DFT results

Calculations on RuMo₃Ge₄ (R3, no. 146) with PET-OMAD-S (machine-learned potential) yield a cell volume V (hexagonal axes) of 356.0 Å³ and a number of atoms in the cell of 24.

Calculations on DyBrF₂ (R-3m, no. 166) with HSE06+D3 yield a cell volume V (hexagonal axes) of 406.1 Å³ and a number of formula units Z of 6.

Calculations on Ga₄V₂Zn (I4/mmm, no. 139) with PBEsol yield a unit-cell volume of 211.2 Å³, a number of atoms in the cell of 14 and a volume per atom of 15.09 Å³.

Calculations on Cd₃Te₂Cl₂ (I2₁3, no. 199) with r²SCAN+D4 yield a cell volume V of 811.7 Å³ and a number of atoms in the cell of 28.

With SevenNet-l3i5 (machine-learned potential), we obtain for CuIn₃Y₄ (Im-3m, no. 229) a unit-cell volume (16 atoms) of 412.1 Å³ and a volume per atom of 25.76 Å³.

Calculations on ZrGeSi (C2/c, no. 15) with PBEsol yield a unit cell volume (Z = 4) of 202.7 Å³.

With PET-OMat-S (machine-learned potential), we obtain for Al₃Co₂Ni (P4/mmm, no. 123) a conventional cell volume (Z = 1) of 70.55 Å³ and a volume per atom of 11.76 Å³.

With SevenNet-0+D3(BJ) (machine-learned potential), we obtain for PbAl2TiO6 (P4/mmm) a unit cell volume of 101.6 Å³ and a number of formula units Z of 1.

With r²SCANh, we obtain for ordered Mg₀.₂₅Cd₀.₇₅O (Cmmm, no. 65) a unit cell volume of 195.2 Å³ and a number of atoms in the cell of 16.

Calculations on YRh3In2 (P-3m1) with r2SCAN yield a cell volume (Z = 2) of 209.5 Å³ and a volume per atom of 17.46 Å³.

With r²SCAN+rVV10, we obtain for TlNa₃I₄ (Cmmm, no. 65) a unit-cell volume of 566.6 Å³ and a number of atoms in the cell of 16.

With HSE06, we obtain for CoFe₂B₂ (P2/m, no. 10) a unit-cell volume (Z = 1) of 45.61 Å³.

Calculations on MgCrP2O7 (P-1) with r²SCAN+U yield a conventional cell volume of 242.9 Å³ and a number of formula units Z of 2.

With HSE06, we obtain for CuRhCoMo (I-4m2, no. 119) a volume of the unit cell of 100.4 Å³ and a number of formula units Z of 2.

With SCAN, we obtain for AlB2-type CrB2 (P6/mmm) a unit cell volume of 23.28 Å³ and a number of formula units Z of 1.

With PET-OMat-S (machine-learned potential), we obtain for Co₂Rh₂Mo₃Ta (Fmm2, no. 42) a unit cell volume of 453.3 Å³ and a number of atoms in the cell of 32.

Calculations on Pd₄Pt (R-3m, no. 166) with EAM (force field) yield a volume of the conventional unit cell (hexagonal axes) of 220.3 Å³ and a number of atoms in the cell of 15.

Calculations on RbPTe₃ (Immm, no. 71) with PBEsol yield a cell volume V (Z = 4) of 644.0 Å³.

Calculations on RuPoBr₆ (P-1, no. 2) with r²SCAN+rVV10 yield a unit cell volume of 2028 Å³, a number of formula units Z of 8 and a volume per atom of 31.68 Å³.

With HSE06, we obtain for InV2O6 (Cm) a unit cell volume of 249.5 Å³ and a number of formula units Z of 2.

With r²SCAN+U, we obtain for InScMn₂O₆ (R3, no. 146) a conventional cell volume (hexagonal axes, 30 atoms) of 335.1 Å³.

Calculations on Ta₅TiGe₃ (R3, no. 146) with r2SCAN yield a volume of the unit cell (hexagonal axes) of 484.2 Å³ and a number of atoms in the cell of 27.

Calculations on vanadium pentoxide (V₂O₅) (Cmmm, no. 65) with PBEsol yield a unit cell volume (Z = 2) of 157.7 Å³.

Calculations on Al₃In₂P₅ (I-4m2, no. 119) with LDA yield a unit-cell volume of 435.1 Å³ and a number of formula units Z of 2.